Simulation summary

anticotunnite lithium oxide by r²SCAN → net moment 0.00 μB per atom
CsIrSe2 (space group R3m) by GGA-PBEsol → volume 24.7 Å³ per atom
CoV2F9 (space group C2) by r²SCAN+U → mean Bader basin volume (Co) 8.9 Å³, mean Bader basin volume (V) 7.1 Å³, mean Bader basin volume (F) 15.0 Å³
Ho2Be2SiO7 (space group P-421m), at 300 K by r²SCAN → cubic forces at classical thermal displacements percent of harmonic 14, four phonon percent of heat carrying phonons scattering 9, tunnelling percent of conductivity 7
FeSbO2F2 (space group C2/c) by r²SCAN+U → net moment 0.00 μB per atom
Ga3VO7 (space group R3m) by r²SCAN → energy above hull 22 meV/atom, cohesive energy 5.21 eV/atom, density 4.73 g/cm³
gamma-lithium beryllium silicate by r²SCAN → electron Frohlich coupling 2.01, electron polaron binding 206 meV, electron polaron mass 0.85 m_e, hole Frohlich coupling 4.25, hole polaron binding 454 meV, hole polaron mass 7.7 m_e
PdGaSn3 (space group C2/m) by r²SCAN → interband ε2 (3 eV) 14, interband ε2 (5 eV) 4.7